Simulation summary

When a magnesium atom occupying a copper lattice site in delafossite YCuO2 [#166] (at the chemical potential limit most favorable to the defect) is calculated with r2SCAN with HSE06 band edges, the defect formation energy E^f for a mid-gap Fermi level is 2.88 eV.